| Compound | Space group | System | Method | Result |
|---|---|---|---|---|
| Rb₂ZnH₄ | Pnma | substitutional aluminum impurity at the zinc site | DD-RSH-CAM | ε(0/+) − Ev 5.18 eV; Ec − ε(0/+) 1.69 eV; ε(-/0) − Ev 5.42 eV; Ec − ε(-/0) 1.46 eV |
| Ti₃BO | Pnma | (120) surface | r2SCAN meta-GGA | workfunction 3.55 eV |
| Ba2SrLu4O9 | R3 | - | r2SCAN meta-GGA | V/N 15.9 Å³/atom |
| La₃FeGaS₇ | P6₃ | - | r2SCAN meta-GGA | bulk modulus K 59 GPa |